According to r2SCAN, Al5Au3Ba2 (Ibam) has a convex hull distance ΔE_hull of 34 meV atom⁻¹, a cohesive energy (E_coh) of 3.79 eV/atom, a D(E_F) of 0.49 per eV per atom, a bare linear specific-heat coefficient γ_b of 11.6 mJ/(mol K²), a D_calc of 7.27 g cm⁻³ and a formation energy per atom including spin-orbit coupling of -0.585 eV/atom.
According to r2SCAN, GaPt9Ti2 (P4/mmm) has a convex hull distance ΔE_hull of 0.0 meV atom⁻¹, a cohesive energy (E_coh) of 6.08 eV/atom, a D(E_F) of 0.36 per eV per atom, a bare linear specific-heat coefficient γ_b of 10.2 mJ/(mol K²), a D_calc of 17.7 g cm⁻³ and a formation energy per atom including spin-orbit coupling of -0.774 eV/atom.
According to r2SCAN, Ba4SrGa5Sn (P-6m2) has a convex hull distance ΔE_hull of 12 meV atom⁻¹, a cohesive energy (E_coh) of 3.10 eV/atom, a D(E_F) of 0.29 per eV per atom, a bare linear specific-heat coefficient γ_b of 7.6 mJ/(mol K²), a D_calc of 5.49 g cm⁻³ and a formation energy per atom including spin-orbit coupling of -0.609 eV/atom.
At the r2SCAN level, Si2Y3Zn9 (Immm) shows a convex hull distance ΔE_hull of 105 meV atom⁻¹, a cohesive energy (E_coh) of 2.88 eV/atom, a D(E_F) of 0.31 per eV per atom, a bare linear specific-heat coefficient γ_b of 10.2 mJ/(mol K²) and a D_calc of 6.24 g cm⁻³.
According to r2SCAN, AlAu3Sn4Sr2 (P-4m2) has a convex hull distance ΔE_hull of 41 meV atom⁻¹, a cohesive energy (E_coh) of 3.59 eV/atom, a D(E_F) of 0.25 per eV per atom, a bare linear specific-heat coefficient γ_b of 5.8 mJ/(mol K²), a D_calc of 8.47 g cm⁻³ and a formation energy per atom including spin-orbit coupling of -0.553 eV/atom.
According to r2SCAN, AuPdPtSc (I-4m2) has a convex hull distance ΔE_hull of 41 meV atom⁻¹, a cohesive energy (E_coh) of 5.19 eV/atom, a D(E_F) of 0.30 per eV per atom, a bare linear specific-heat coefficient γ_b of 2.84 mJ/(mol K²), a D_calc of 13.66 g cm⁻³ and a formation energy per atom including spin-orbit coupling of -0.877 eV/atom.
According to r2SCAN, Cu3Au-type TiZn3 has a convex hull distance ΔE_hull of 1 meV atom⁻¹, a cohesive energy (E_coh) of 2.50 eV/atom, a D(E_F) of 0.62 per eV per atom, a bare linear specific-heat coefficient γ_b of 5.88 mJ/(mol K²) and a D_calc of 6.95 g cm⁻³.
At the r2SCAN level, GdAuIn (P-62m) shows a convex hull distance ΔE_hull of 0.0 meV atom⁻¹, a cohesive energy (E_coh) of 4.10 eV/atom, a D(E_F) of 0.37 per eV per atom, a bare linear specific-heat coefficient γ_b of 2.61 mJ/(mol K²), a D_calc of 11.15 g cm⁻³ and a formation energy per atom including spin-orbit coupling of -0.850 eV/atom.
At the r2SCAN level, BCa2Ni6Si (R-3m) shows a convex hull distance ΔE_hull of 51 meV atom⁻¹, a cohesive energy (E_coh) of 4.63 eV/atom, a D(E_F) of 0.45 per eV per atom, a bare linear specific-heat coefficient γ_b of 10.5 mJ/(mol K²) and a D_calc of 5.60 g cm⁻³.
According to r2SCAN, Co12Lu2P7 (P-6) has a convex hull distance ΔE_hull of 1 meV atom⁻¹, a cohesive energy (E_coh) of 4.97 eV/atom, a D(E_F) of 0.37 per eV per atom, a bare linear specific-heat coefficient γ_b of 18.3 mJ/(mol K²) and a D_calc of 8.71 g cm⁻³.
At the r2SCAN level, CaPdGaGe2 (I4mm) shows a convex hull distance ΔE_hull of 68 meV atom⁻¹, a cohesive energy (E_coh) of 3.89 eV/atom, a D(E_F) of 0.27 per eV per atom, a bare linear specific-heat coefficient γ_b of 3.20 mJ/(mol K²) and a D_calc of 6.08 g cm⁻³.
At the r2SCAN level, CoHfSi (P4/nmm) shows a convex hull distance ΔE_hull of 33 meV atom⁻¹, a cohesive energy (E_coh) of 6.02 eV/atom, a D(E_F) of 0.71 per eV per atom, a bare linear specific-heat coefficient γ_b of 5.01 mJ/(mol K²), a D_calc of 10.16 g cm⁻³ and a formation energy per atom including spin-orbit coupling of -0.774 eV/atom.
According to r2SCAN, NiRh5Ti6 (Immm) has a convex hull distance ΔE_hull of 39 meV atom⁻¹, a cohesive energy (E_coh) of 5.71 eV/atom, a D(E_F) of 1.07 per eV per atom, a bare linear specific-heat coefficient γ_b of 30.4 mJ/(mol K²) and a D_calc of 8.21 g cm⁻³.
At the r2SCAN level, Na3CaPu2S6 (C2/m) shows a convex hull distance ΔE_hull of 0.0 meV atom⁻¹, a cohesive energy (E_coh) of 4.38 eV/atom, a D(E_F) of 0.50 per eV per atom, a bare linear specific-heat coefficient γ_b of 14.2 mJ/(mol K²), a D_calc of 4.68 g cm⁻³ and a formation energy per atom including spin-orbit coupling of -1.920 eV/atom.
At the r2SCAN level, Mn22AlC6 (Fm-3m) shows a convex hull distance ΔE_hull of 88 meV atom⁻¹, a cohesive energy (E_coh) of 4.16 eV/atom, a D(E_F) of 0.61 per eV per atom, a bare linear specific-heat coefficient γ_b of 42.0 mJ/(mol K²) and a D_calc of 7.07 g cm⁻³.
At the r2SCAN level, Pd14InSb (P4/mmm) shows a convex hull distance ΔE_hull of 13 meV atom⁻¹, a cohesive energy (E_coh) of 4.13 eV/atom, a D(E_F) of 0.88 per eV per atom, a bare linear specific-heat coefficient γ_b of 33.3 mJ/(mol K²), a D_calc of 11.59 g cm⁻³ and a formation energy per atom including spin-orbit coupling of -0.235 eV/atom.
According to r2SCAN, PdRu3Sc4 (P4/mmm) has a convex hull distance ΔE_hull of 7 meV atom⁻¹, a cohesive energy (E_coh) of 5.60 eV/atom, a D(E_F) of 0.49 per eV per atom, a bare linear specific-heat coefficient γ_b of 9.28 mJ/(mol K²) and a D_calc of 7.39 g cm⁻³.
According to r²SCAN+rVV10, Au2Bi2PdSb2 (C2/m) has a convex hull distance ΔE_hull of 91 meV atom⁻¹, a cohesive energy (E_coh) of 3.31 eV/atom, a D(E_F) of 0.39 per eV per atom, a bare linear specific-heat coefficient γ_b of 6.37 mJ/(mol K²), a D_calc of 11.26 g cm⁻³ and a formation energy per atom including spin-orbit coupling of -0.043 eV/atom.
According to r2SCAN, NiPtV (Imm2) has a convex hull distance ΔE_hull of 27 meV atom⁻¹, a cohesive energy (E_coh) of 5.45 eV/atom, a D(E_F) of 0.77 per eV per atom, a bare linear specific-heat coefficient γ_b of 5.46 mJ/(mol K²), a D_calc of 13.15 g cm⁻³ and a formation energy per atom including spin-orbit coupling of -0.450 eV/atom.
According to r2SCAN, Al5Sr4 (P63/mmc) has a convex hull distance ΔE_hull of 0.0 meV atom⁻¹, a cohesive energy (E_coh) of 3.08 eV/atom, a D(E_F) of 0.50 per eV per atom, a bare linear specific-heat coefficient γ_b of 10.62 mJ/(mol K²) and a D_calc of 3.12 g cm⁻³.
According to r2SCAN, NiPdTi2 (Pmm2) has a convex hull distance ΔE_hull of 69 meV atom⁻¹, a cohesive energy (E_coh) of 4.94 eV/atom, a D(E_F) of 0.93 per eV per atom, a bare linear specific-heat coefficient γ_b of 8.80 mJ/(mol K²) and a D_calc of 7.49 g cm⁻³.
At the r2SCAN level, Al2NbNi8Rh (P4/mmm) shows a convex hull distance ΔE_hull of 34 meV atom⁻¹, a cohesive energy (E_coh) of 5.10 eV/atom, a D(E_F) of 0.65 per eV per atom, a bare linear specific-heat coefficient γ_b of 18.2 mJ/(mol K²) and a D_calc of 8.55 g cm⁻³.
According to r2SCAN, Co6GaV (P4/mmm) has a convex hull distance ΔE_hull of 130 meV atom⁻¹, a cohesive energy (E_coh) of 4.51 eV/atom, a D(E_F) of 0.82 per eV per atom, a bare linear specific-heat coefficient γ_b of 15.52 mJ/(mol K²) and a D_calc of 8.72 g cm⁻³.
According to r2SCAN, LaFeAl4 (P21/m) has a convex hull distance ΔE_hull of 97 meV atom⁻¹, a cohesive energy (E_coh) of 4.14 eV/atom, a D(E_F) of 0.38 per eV per atom, a bare linear specific-heat coefficient γ_b of 5.40 mJ/(mol K²) and a D_calc of 4.45 g cm⁻³.